When Cd1 O6 Sn2 Zn1 [R3, No. 146] is calculated with r²SCAN, the unit cell volume (hexagonal axes) is 363.7 Å³ and the number of atoms in the cell is 30. When InGaLu2O6 [C2/m] is calculated with HSE06, the conventional cell volume is 226.8 Å³, the number of formula units Z is 2 and the volume per atom is 11.34 Å³. When La3 S6 Tl1 [Cmc2_1, No. 36] is calculated with r2SCAN+rVV10, the volume of the unit cell is 1077 Å³ and the number of atoms in the cell is 40. When K2 Si1 Te4 [P2_1/c, No. 14] is calculated with HSEsol, the volume of the unit cell (28 atoms) is 1012 Å³ and the volume per atom is 36.15 Å³. When Mn1 O6 Sc1 Sr3 [C2/c, No. 15] is calculated with PBE+U, the conventional cell volume (44 atoms) is 620.4 Å³. When K1 Sb2 [Fd-3m, No. 227] is calculated with r²SCAN, the unit cell volume (Z = 8) is 775.7 Å³. We ran PBEsol on Cu1 Nb1 Ru2 Ta2 [P4mm, No. 99] and found that its conventional cell volume is 91.90 Å³ and its number of formula units Z is 1. When columbite MgNb2O6 is calculated with r²SCAN, the volume of the unit cell is 408.6 Å³, the number of atoms in the cell is 36 and the volume per atom is 11.35 Å³.